{"compound": "titanium niobium silicide (TiNbSi)", "space_group": "No. 129", "method": "r2SCAN", "unit cell volume (6 atoms) [Å³]": 98.93}
{"compound": "zirconium niobium oxide (Zr3NbO8)", "space_group": "No. 215", "method": "MACE-MPA-0 (machine-learned potential)", "unit cell volume [Å³]": 138.7, "number of formula units Z": 1}
{"compound": "Ba2CuZn", "space_group": "R3m", "method": "optB88-vdW", "unit cell volume (hexagonal axes, 12 atoms) [Å³]": 443.4}
{"compound": "Zr-Au compound Zr8Au", "space_group": "No. 139", "method": "r²SCAN+SOC", "unit cell volume (Z = 2) [Å³]": 400.9, "volume per atom [Å³]": 22.27}
{"compound": "ThGeTe4", "space_group": "No. 99", "method": "r²SCAN+D4", "unit cell volume [Å³]": 183.4, "number of formula units Z": 1}
{"compound": "In", "space_group": "No. 139", "method": "r2SCAN", "unit cell volume [Å³]": 52.60, "number of atoms in the cell": 2, "volume per atom [Å³]": 26.30}
{"compound": "Mg3P2O8", "space_group": "No. 166", "method": "MACE-MPA-0 (machine-learned potential)", "unit cell volume (hexagonal axes, Z = 3) [Å³]": 390.2, "volume per atom [Å³]": 10.01}
{"compound": "Mg-Sc-Ir compound MgSc2Ir", "space_group": "No. 123", "method": "r2SCAN", "unit cell volume [Å³]": 81.79, "number of formula units Z": 1}
{"compound": "Na3TaSe3S", "space_group": "Cm", "method": "HSE06", "unit cell volume (16 atoms) [Å³]": 503.2}
{"compound": "L12 SnPt3", "space_group": "Pm-3m", "method": "PBE", "unit cell volume (4 atoms) [Å³]": 66.83, "volume per atom [Å³]": 16.71}
{"compound": "Nb-Sn compound Nb2Sn", "space_group": "No. 139", "method": "r2SCAN", "unit cell volume [Å³]": 114.8, "number of formula units Z": 2}
{"compound": "Fe2OF3", "space_group": "C2/m", "method": "r²SCAN+rVV10", "unit cell volume [Å³]": 270.2, "number of formula units Z": 4}
{"compound": "LiAlC", "space_group": "P63mc", "method": "r2SCAN", "unit cell volume [Å³]": 58.86, "number of formula units Z": 2}
{"compound": "copper tin oxide (CuSnO2)", "space_group": "No. 99", "method": "PBE+D3(BJ)", "unit cell volume [Å³]": 62.22, "number of atoms in the cell": 4}
{"compound": "Sn2Pb13Si", "space_group": "P3m1", "method": "PET-OMat-S (machine-learned potential)", "unit cell volume [Å³]": 655.9, "number of atoms in the cell": 16}
{"compound": "Ta-Nb-Mo compound TaNb2Mo8", "space_group": "No. 12", "method": "r2SCAN", "unit cell volume [Å³]": 356.5, "number of formula units Z": 2}
{"compound": "NiP2", "space_group": "Pnnm", "method": "LDA", "unit cell volume [Å³]": 79.10, "number of formula units Z": 2, "volume per atom [Å³]": 13.18}
{"compound": "aluminum titanium oxide (Al2TiO5)", "space_group": "No. 58", "method": "rigid-ion Morse (force field)", "unit cell volume [Å³]": 376.9, "number of atoms in the cell": 32}
{"compound": "manganese gold silicide (MnAuSi2)", "space_group": "No. 38", "method": "r2SCAN", "unit cell volume [Å³]": 120.5, "number of atoms in the cell": 8}
{"compound": "indium sulfide (In4S3)", "space_group": "No. 58", "method": "r²SCAN+rVV10", "unit cell volume [Å³]": 709.2, "number of formula units Z": 4, "volume per atom [Å³]": 25.33}
{"compound": "Ta8Rh7InSr16O48", "space_group": "No. 87", "method": "r²SCANh", "unit cell volume [Å³]": 2006, "number of atoms in the cell": 160}
{"compound": "D024 Pd3Zr", "space_group": "No. 194", "method": "PET-MAD (a learned potential that was trained on r²SCAN), at its own relaxed structure and not DFT's", "unit cell volume [Å³]": 256.6, "number of atoms in the cell": 16, "volume per atom [Å³]": 16.04}
{"compound": "Al8Se5S3", "space_group": "P3m1", "method": "PBE+D3(BJ)", "unit cell volume (16 atoms) [Å³]": 373.7}
{"compound": "manganese iron cobalt germanide (Mn3FeCoGe3)", "space_group": "No. 182", "method": "PBEsol", "unit cell volume [Å³]": 200.9, "number of formula units Z": 2}
{"compound": "Al4BP5", "space_group": "No. 160", "method": "r2SCAN", "unit cell volume (hexagonal axes) [Å³]": 565.7, "number of atoms in the cell": 30}
{"compound": "barium magnesium manganese arsenide (BaMgMn4As4)", "space_group": "No. 119", "method": "r2SCAN", "unit cell volume [Å³]": 451.2, "number of atoms in the cell": 20}
{"compound": "Ti-Mo-Cu compound Ti2MoCu", "space_group": "No. 123", "method": "BEEF-vdW", "unit cell volume [Å³]": 61.75, "number of atoms in the cell": 4}
{"compound": "Ti-W compound TiW2", "space_group": "No. 69", "method": "PET-MAD-S 1.6 (machine-learned potential)", "unit cell volume [Å³]": 193.0, "number of formula units Z": 4, "volume per atom [Å³]": 16.08}
{"compound": "barium rhodium sulfide (BaRh4S8)", "space_group": "No. 12", "method": "r2SCAN", "unit cell volume [Å³]": 475.3, "number of atoms in the cell": 26, "volume per atom [Å³]": 18.28}
{"compound": "lithium manganese fluoride (Li2MnF6)", "space_group": "No. 136", "method": "PBEsol", "unit cell volume (18 atoms) [Å³]": 183.4}
{"compound": "alpha-cristobalite GeO2", "space_group": "No. 92", "method": "r2SCAN", "unit cell volume [Å³]": 176.2, "number of formula units Z": 4, "volume per atom [Å³]": 14.68}
{"compound": "cadmium tin arsenide (CdSnAs2)", "space_group": "No. 40", "method": "GAM", "unit cell volume [Å³]": 998.6, "number of formula units Z": 8}